Computed values

TaMoN2 (space group P-3m1) by DFT-PBEsol -> unit cell volume 40.70 Å³, number of atoms in the cell 4, volume per atom 10.18 Å³
BaTiSn2O6 (space group P4mm, no. 99) by MACE-MPA-0 (machine-learned potential) (remark: doubtful: it relaxed to a cell whose proportions differ from the given one's by over 8%) -> unit cell volume (10 atoms) 144.5 Å³, volume per atom 14.45 Å³